rVV10 gives NiTeBr (space group R3m, No. 160) an atomic volume of 23.6 Å3/atom. DFT (r2SCAN) gives V6NiAu (space group Pm-3) an atomic volume of 13.6 Å3/atom.